Within r²SCANh, gamma-LiAlO₂ is found to have a conventional cell volume (16 atoms) of 165.0 Å³.
Within r2SCAN, CuPt-ordered In₂PAs is found to have a cell volume (hexagonal axes) of 325.1 Å³ and a number of formula units Z of 3.
tetragonal KBaOH [P4/nmm, No. 129] was studied in r2SCAN, where its cell volume V (Z = 2) equals 176.4 Å³.
Within r2SCAN, tetragonal Sr₂TiReO₆ [I4/m, No. 87] is found to have a unit cell volume (Z = 2) of 244.4 Å³ and a volume per atom of 12.22 Å³.
Within r²SCAN+U, ilmenite AgSbO₃ [R-3, No. 148] is found to have a cell volume (hexagonal axes) of 414.3 Å³ and a number of formula units Z of 6.
Within HISS+SOC, orthorhombic Pd₃Ga₂B [Pmm2, No. 25] is found to have a unit-cell volume of 82.39 Å³, a number of formula units Z of 1 and a volume per atom of 13.73 Å³.
Within r²SCAN+D3(BJ)-ATM+SOC, monoclinic Cs₃K₃H₄F₂ [C2, No. 5] is found to have a unit cell volume of 608.0 Å³ and a number of atoms in the cell of 24.
face-centered cubic Ru was studied in EAM (force field), where its cell volume V (4 atoms) equals 57.25 Å³.
Within r²SCAN+rVV10, RbAmSe2 [R-3m] is found to have a cell volume V (hexagonal axes, Z = 3) of 379.9 Å³.
Within r2SCAN, BeCu2SiSe4 [Fmm2] is found to have a cell volume V (32 atoms) of 631.2 Å³.
orthorhombic Ba₂Pt₂Al [Fdd2, No. 43] was studied in r2SCAN, where its unit cell volume equals 1064 Å³ and its number of atoms in the cell equals 40.
Within r2SCAN, tetragonal La₂Sc₂Ge₂N [I4/mmm, No. 139] is found to have a unit cell volume of 310.1 Å³ and a number of formula units Z of 2.
hexagonal VFeB₆ [P6₃/mmc, No. 194] was studied in r2SCAN, where its unit cell volume equals 132.6 Å³ and its number of formula units Z equals 2.
Tl2Ga2AlSb5 [R3m] was studied in PET-OMAD-S (machine-learned potential), where its cell volume (hexagonal axes) equals 953.1 Å³ and its number of atoms in the cell equals 30.
β-Sn [I41/amd] was studied in PET-OMAD-S (machine-learned potential), where its cell volume (4 atoms) equals 107.1 Å³ and its volume per atom equals 26.78 Å³.
Within rev-vdW-DF2, HfZrSe3Te [P3m1] is found to have a unit cell volume of 159.6 Å³ and a number of formula units Z of 1.
orthorhombic LuNiIn₂ [Cmcm, No. 63] was studied in MACE-MPA-0 (machine-learned potential), where its unit-cell volume equals 321.8 Å³ and its number of formula units Z equals 4.
orthorhombic ZrRhPdPt [Pmmm, No. 47] was studied in LDA, where its unit cell volume equals 60.42 Å³ and its number of atoms in the cell equals 4.
Cs4RbK3Cl8 [R-3m] was studied in r²SCAN+rVV10, where its unit-cell volume (hexagonal axes) equals 1736 Å³ and its number of atoms in the cell equals 48.
Within PBE, tetragonal YPtZn [I4mm, No. 107] is found to have a conventional cell volume of 117.5 Å³ and a number of formula units Z of 2.
La4Cu3MoO12 [Im-3m] was studied in r2SCAN, where its unit cell volume equals 486.8 Å³ and its number of atoms in the cell equals 40.
Within r2SCAN, LiIn3As2S2 [P-4m2] is found to have a unit-cell volume (8 atoms) of 204.0 Å³.
pyrite-type OsS₂ was studied in B3LYP, where its unit cell volume (12 atoms) equals 185.6 Å³.
Within r²SCAN+U, triclinic Na₃CoO(CO₃)₂ [P-1, No. 2] is found to have a unit cell volume of 154.0 Å³, a number of formula units Z of 1 and a volume per atom of 11.85 Å³.
Within r2SCAN, rhombohedral KCu₆AlAs₂ [R-3m, No. 166] is found to have a cell volume (hexagonal axes, Z = 3) of 484.8 Å³.
Within HSE06, monoclinic CaCu₂Se₂ [C2/m, No. 12] is found to have a volume of the unit cell of 199.3 Å³ and a number of formula units Z of 2.
monoclinic Mn₂₁Ga₂C₆ [C2, No. 5] was studied in r2SCAN, where its volume of the unit cell (58 atoms) equals 642.1 Å³.
rhombohedral SbInSe₂ [R-3m, No. 166] was studied in PET-OMAD-S (machine-learned potential), where its conventional cell volume (hexagonal axes) equals 314.7 Å³ and its number of formula units Z equals 3.
Within PBEsol, CdZn5 [P-62m] is found to have a cell volume of 91.55 Å³ and a number of atoms in the cell of 6.
Within rev-vdW-DF2, hexagonal WPCl [P-6m2, No. 187] is found to have a volume of the unit cell (6 atoms) of 105.2 Å³.
trigonal Tb₈P₂S₇ [P-31m, No. 162] was studied in r2SCAN, where its unit cell volume (17 atoms) equals 390.0 Å³.
orthorhombic Sr₂PdPtSn₆ [Amm2, No. 38] was studied in PET-MAD-S 1.6 (machine-learned potential), where its volume of the conventional unit cell (Z = 2) equals 527.7 Å³.